First-principles data

## tetragonal strontium molybdate
DFT (r2SCAN) results
unit-cell volume: 350.9 Å³
number of formula units Z: 4

## tetragonal Ag₂ZnPbTe₄ (I4̄, tetragonal)
hybrid DFT (HSE06) results
unit-cell volume: 530.8 Å³
number of formula units Z: 2

## tetragonal CuCd₂AlTe₄ (I4̄, tetragonal)
r²SCAN+rVV10 results
unit-cell volume (16 atoms): 488.5 Å³
volume per atom: 30.53 Å³

## RuNiSi2 (P4mm)
BLYP results
unit-cell volume: 53.37 Å³
number of atoms in the cell: 4

## AlGaN2 (P3m1)
DFT-PBEsol results
unit-cell volume (4 atoms): 43.70 Å³

## tetragonal MnAuAl₄ (I422, tetragonal)
DFT-PBE results
unit-cell volume: 197.2 Å³
number of atoms in the cell: 12

## tetragonal V₄Mn (I4/m, tetragonal)
DFT (r2SCAN) results
unit-cell volume: 125.7 Å³
number of atoms in the cell: 10

## triclinic Mg₃Ru₂In₅ (P1, triclinic)
DFT (r2SCAN) results
unit-cell volume: 208.7 Å³
number of formula units Z: 1

## cubic Mn₃Ni (Pm3̄m, cubic)
MEAM (force field) results
unit-cell volume: 48.48 Å³
number of atoms in the cell: 4

## C49 hafnium disilicide
DFT (r2SCAN) results
unit-cell volume (Z = 4): 194.3 Å³
volume per atom: 16.19 Å³

## Na3Ba2V2Se8 (P2)
DFT (r2SCAN) results
unit-cell volume (15 atoms): 422.7 Å³

## trigonal Sn₂ZrS₄Te₂ (P3m1, trigonal)
r²SCAN+rVV10 results
unit-cell volume (Z = 1): 231.9 Å³